First-principles data

Q: What does r2SCAN+rVV10 give for Ta (110) (Im-3m) grown on KCl (100) (Fm-3m), coincidence cell 2 (remark: this method failed a lab check: work of separation)?
A: The separation work is 0.364 J m-2.

Task: estimate the r2SCAN+rVV10 result for HoTl (110) (Pm-3m) grown on Gd<sub>2</sub>Ti<sub>2</sub>O<sub>7</sub> (110) (Fd-3m) (remark: this method failed a lab check: work of separation).
Answer: separation work 1.60 J m-2

Q: What does r2SCAN+rVV10 give for Cu (100) (Fm-3m) grown on Co<sub>2</sub>Si (001) (Pnma), coincidence cell 3?
A: The separation work is 3.27 J m-2, the shortest nearest-neighbour distance across the interface is 2.21 Å and the interfacial contact potential is -0.194 eV.

Q: What does r2SCAN+rVV10 give for Pm-3m YB6(110) on Fm-3m Cu(110), fit 3?
A: The separation work is 2.67 J m-2, the shortest nearest-neighbour distance across the interface is 1.96 Å and the interfacial contact potential is 0.972 eV.

Q: What does r2SCAN+rVV10 give for Ba<sub>2</sub>PdF<sub>6</sub> (100) (Cmce) grown on SnF<sub>4</sub> (001) (I4/mmm)?
A: The separation work is 0.31 J m-2, the shortest nearest-neighbour distance across the interface is 2.64 Å and the interface dipole is -1.06 eV.

Q: What does r2SCAN+rVV10 give for F-43m CdSe(110) on I-42d CdSnAs2(110)?
A: The separation work is 1.08 J m-2, the smallest atom-to-atom distance between the two slabs is 2.58 Å and the interface dipole is 0.20 eV.

Q: What does r2SCAN+rVV10 give for Ba<sub>3</sub>SnO (110) (Pm-3m) grown on MgSc<sub>2</sub>S<sub>4</sub> (110) (Fd-3m) (remark: this method failed a lab check: work of separation)?
A: The separation work is 1.18 J m-2.

Q: What does r2SCAN+rVV10 give for F-43m CdS(100) on P4/nmm CaHCl(001)?
A: The separation work is 0.21 J m-2, the shortest nearest-neighbour distance across the interface is 2.97 Å and the interface dipole is 0.24 eV.